Computed values

formula & space group & system & method & result \\
\hline
Sn4WO11 & P-1 & - & r2SCAN meta-GGA & net magnetization 0.00 μB per atom \\
AgYS2 & #156 & conduction-band electrons & r2SCAN+SOC & thermopower at 300 K for a doping level of 1e+18 cm⁻³ -622 μV/K; thermopower at 300 K for a doping level of 1e+19 cm⁻³ -424 μV/K; thermopower at 300 K for a doping level of 1e+20 cm⁻³ -233 μV/K; thermopower at 300 K for a doping level of 1e+21 cm⁻³ -87 μV/K \\